DFT results

Cs4Li2SiAs2Te2 in P2/c was studied in r²SCAN+rVV10, where its volume equals 34.9 A^3/atom.
stannite Cu<sub>2</sub>HgSnS<sub>4</sub> (+1.5% biaxial strain in the (001) plane) was studied in LDA, where its strain energy per atom equals 2.112 meV per atom and its direction-averaged in-plane stress σ<sub>ip</sub> (positive for tension) equals 1.087 GPa.
Within r2SCAN, tetragonal Cu1 Ni9 Pt2 in P4/mmm is found to have a C11 of 303 GPa, a C12 of 172 GPa, a C13 of 176 GPa, a C33 of 292 GPa, a C44 of 127 GPa and a C66 of 126 GPa.
Hole-type charge carriers in triclinic Al3 Na7 O8 in P-1 was studied in HSE06 + spin-orbit coupling (remark: The holes are so heavy that they may hop rather than move in bands, which the calculation assumes), where its Seebeck coefficient S at T = 300 K and doping concentration 1e+18 cm⁻³ equals 753 μV/K, its Seebeck coefficient S at T = 300 K and doping concentration 1e+19 cm⁻³ equals 554 μV/K, its Seebeck coefficient S at T = 300 K and doping concentration 1e+20 cm⁻³ equals 356 μV/K and its Seebeck coefficient S at T = 300 K and doping concentration 1e+21 cm⁻³ equals 155 μV/K.